DFT results

Crystal  Symmetry  Theory  Width of the hyperbolic region [eV]  avg. Im ε_inter for λ from 800 to 2500 nm
BaSrAu4  Immm, #71  r²SCAN  0.00  13
Li6Mg3Zn  P2_1/m, #11  r²SCAN  0.00  19